{"compound": "HfZr₂GeO₈", "space_group": "C222", "method": "DFT (r2SCAN)", "volume of the conventional unit cell (24 atoms) [Å³]": 317.2, "volume per atom [Å³]": 13.22}
{"compound": "Sn₃Sb₂Se₆", "space_group": "P-31m", "method": "hybrid DFT (HSE06)", "cell volume V (Z = 1) [Å³]": 318.8, "volume per atom [Å³]": 28.99}
{"compound": "AuAsTe", "space_group": "C2/m", "method": "DFT (PBEsol)", "unit cell volume (Z = 4) [Å³]": 284.4}
{"compound": "NiAl₃", "space_group": "C2/m", "method": "DFT (PBE)", "cell volume (Z = 2) [Å³]": 116.5}